{"compound": "Rh2Mn3Se8", "space_group": "C2/m", "method": "r2SCAN meta-GGA", "Bader partial charge averaged over Mn sites [e]": 1.17, "Bader partial charge averaged over Rh sites [e]": 0.39, "Bader partial charge averaged over Se sites [e]": -0.54}
{"compound": "CuIr5Ti6", "space_group": "Immm", "method": "r2SCAN meta-GGA", "Bader partial charge averaged over Ti sites [e]": 1.50, "Bader partial charge averaged over Ir sites [e]": -1.69, "Bader partial charge averaged over Cu sites [e]": -0.57}
{"compound": "CoNi2", "space_group": "Cmcm", "method": "r2SCAN meta-GGA", "Bader partial charge averaged over Co sites [e]": 0.18, "Bader partial charge averaged over Ni sites [e]": -0.09}
{"compound": "AgSe3I", "space_group": "Pmna", "method": "r2SCAN+rVV10", "Bader partial charge averaged over Ag sites [e]": 0.33, "Bader partial charge averaged over Se sites [e]": 0.02, "Bader partial charge averaged over I sites [e]": -0.40}
{"compound": "Ba6As2I3Cl", "space_group": "C2/m", "method": "r2SCAN+rVV10", "Bader partial charge averaged over Ba sites [e]": 1.27, "Bader partial charge averaged over As sites [e]": -1.96, "Bader partial charge averaged over I sites [e]": -0.92, "Bader partial charge averaged over Cl sites [e]": -0.94}
{"compound": "AlBaNaF6", "space_group": "Pna21", "method": "r2SCAN meta-GGA", "Bader partial charge averaged over Na sites [e]": 0.91, "Bader partial charge averaged over Ba sites [e]": 1.76, "Bader partial charge averaged over Al sites [e]": 2.63, "Bader partial charge averaged over F sites [e]": -0.88}
{"compound": "C12H10Cl2CuN2O5", "space_group": "P-1", "method": "r2SCAN+rVV10", "Bader partial charge averaged over N sites [e]": -1.31, "Bader partial charge averaged over H sites [e]": 0.34, "Bader partial charge averaged over Cu sites [e]": 1.04, "Bader partial charge averaged over C sites [e]": 0.47, "Bader partial charge averaged over O sites [e]": -1.24, "Bader partial charge averaged over Cl sites [e]": -0.63}
{"compound": "TiCrCuS4", "space_group": "Pnma", "method": "r2SCAN meta-GGA", "Bader partial charge averaged over Cu sites [e]": 0.57, "Bader partial charge averaged over Cr sites [e]": 1.41, "Bader partial charge averaged over Ti sites [e]": 1.83, "Bader partial charge averaged over S sites [e]": -0.95}
{"compound": "Sn2Nb", "space_group": "Fddd", "method": "r2SCAN meta-GGA", "Bader partial charge averaged over Nb sites [e]": 0.60, "Bader partial charge averaged over Sn sites [e]": -0.30}
{"compound": "AlGa2V", "space_group": "I-4m2", "method": "r2SCAN meta-GGA", "Bader partial charge averaged over V sites [e]": 0.59, "Bader partial charge averaged over Ga sites [e]": -0.79, "Bader partial charge averaged over Al sites [e]": 1.00}
{"compound": "Ag3ScCl6", "space_group": "R-3", "method": "r2SCAN meta-GGA", "Bader partial charge averaged over Ag sites [e]": 0.65, "Bader partial charge averaged over Sc sites [e]": 2.01, "Bader partial charge averaged over Cl sites [e]": -0.66}
{"compound": "Y2LaSi6", "space_group": "P6/mmm", "method": "r2SCAN meta-GGA", "Bader partial charge averaged over La sites [e]": 1.36, "Bader partial charge averaged over Y sites [e]": 1.65, "Bader partial charge averaged over Si sites [e]": -0.77}
{"compound": "ZrCuBa2Te5", "space_group": "Cmc21", "method": "r2SCAN+rVV10", "Bader partial charge averaged over Ba sites [e]": 1.37, "Bader partial charge averaged over Cu sites [e]": 0.18, "Bader partial charge averaged over Zr sites [e]": 1.81, "Bader partial charge averaged over Te sites [e]": -0.95}
{"compound": "Li4O6", "space_group": "Cc", "method": "r2SCAN meta-GGA", "Bader partial charge averaged over Li sites [e]": 0.90, "Bader partial charge averaged over O sites [e]": -0.60}
{"compound": "CuIrHf2", "space_group": "Fm-3m", "method": "r2SCAN meta-GGA", "Bader partial charge averaged over Hf sites [e]": 1.62, "Bader partial charge averaged over Ir sites [e]": -2.49, "Bader partial charge averaged over Cu sites [e]": -0.76}
{"compound": "ZnBa4Si3", "space_group": "Pmm2", "method": "r2SCAN meta-GGA", "Bader partial charge averaged over Ba sites [e]": 1.11, "Bader partial charge averaged over Zn sites [e]": -0.74, "Bader partial charge averaged over Si sites [e]": -1.24}